Calculated properties

Ti₂WFe (space group #123) by r²SCAN => interband ε2 (3 eV) 19, interband ε2 (5 eV) 13
Cu₂Au₃ (space group #139) by r²SCAN => interband ε2 (0.5 eV) 32, interband ε2 (0.75 eV) 16, interband ε2 (1 eV) 6.1, interband ε2 (1.25 eV) 3.2, interband ε2 (1.5 eV) 2.0, interband ε2 (2 eV) 6.5